AlInCu₂Te₄ (I-42m), Ni-for-Cu substitution (NiCu) by r²SCAN+rVV10 with HSE06 band edges (remark: further charges may be stable) -> zero phonon line (electron capture at charge +1) 0.78 eV, relaxation energy (electron capture at charge +1) 0.08 eV, emission peak if radiative (electron capture at charge +1) 0.70 eV, emission width at 300 K (electron capture at charge +1) 0.16 eV
MoMnGe (I4/mmm) by DFT (r2SCAN) -> interband ε2 (3 eV) 15, interband ε2 (5 eV) 13
gamma-Y₂Si₂O₇, interstitial O (Oᵢ) by r²SCAN with HSE06 band edges -> zero phonon line (electron capture at charge 0) 3.76 eV, classical barrier to nonradiative capture (electron capture at charge 0) 0.00 eV
Ga₂Sc₆N (Fm-3m), +0.5% isotropic strain within the (001) plane by DFT (r2SCAN) -> density of states within about 0.2 eV of the Fermi level 0.922 states/eV per atom, energy relative to the unstrained cell 0.434 meV/atom, mean in-plane stress, positive in tension 0.715 GPa